Simulation summary

CuNi6MgN2 in Fm-3m
functional: r²SCAN
volume of the unit cell (Z = 4): 417.6 Å³
volume per atom: 10.44 Å³

ZrCu2Si2 in I4/mmm
functional: r²SCAN
volume of the unit cell (10 atoms): 142.5 Å³

Al11Mn10Si9 in P4
functional: r²SCAN
volume of the unit cell (Z = 1): 360.6 Å³

Nb2KCTe2 in P-3m1
functional: r²SCAN
volume of the unit cell (6 atoms): 127.4 Å³